Simulation summary

We ran DFT-r2SCAN on Sr5Zn2 [C2/c, No. 15] and found that its energy above the convex hull is 23 meV atom⁻¹, its cohesive energy is 1.79 eV per atom and its mass per unit volume is 3.23 g/cm^3.
We ran r²SCAN+rVV10 on C28H29ClCuN3O4 [P1, No. 1] and found that its energy above the convex hull is 305 meV atom⁻¹, its cohesive energy is 4.82 eV per atom and its mass per unit volume is 1.58 g/cm^3.